## BaBi2Sb (space group P4/mmm, tetragonal)
r2SCAN+rVV10 results
distance between the nearest barium and antimony atoms: 3.54 Å
smallest bismuth–bismuth separation d_min: 3.54 Å

## SrCaLaBiO6 (space group P-4n2, tetragonal)
r2SCAN results
distance between the nearest bismuth and oxygen atoms: 2.07 Å
distance between the nearest calcium and oxygen atoms: 2.20 Å
distance between the nearest lanthanum and oxygen atoms: 2.49 Å
distance between the nearest strontium and oxygen atoms: 2.66 Å

## Pt2Zn (space group I4/mmm)
r2SCAN results
distance between the nearest platinum and zinc atoms: 2.65 Å

## Au2GaAlSe4 (space group I-4)
r2SCAN+rVV10 results
distance between the nearest aluminum and selenium atoms: 2.40 Å
distance between the nearest gallium and selenium atoms: 2.42 Å
distance between the nearest gold and selenium atoms: 2.60 Å

## Sc3NiPd2 (space group P-3m1, trigonal)
r2SCAN results
distance between the nearest scandium and palladium atoms: 2.75 Å
distance between the nearest scandium and nickel atoms: 2.76 Å

## La2CuGaS5 (space group Cmc2_1, orthorhombic)
r2SCAN results
distance between the nearest copper and sulfur atoms: 2.22 Å
distance between the nearest gallium and sulfur atoms: 2.26 Å
distance between the nearest lanthanum and sulfur atoms: 2.87 Å

## Ca2Ni2Sn (space group Immm, orthorhombic)
r2SCAN results
smallest nickel–nickel separation d_min: 2.44 Å
distance between the nearest nickel and tin atoms: 2.60 Å
distance between the nearest calcium and nickel atoms: 3.02 Å

## Cu2AlTe3 (space group Cc, monoclinic)
r2SCAN+rVV10 results
distance between the nearest copper and tellurium atoms: 2.53 Å
distance between the nearest aluminum and tellurium atoms: 2.61 Å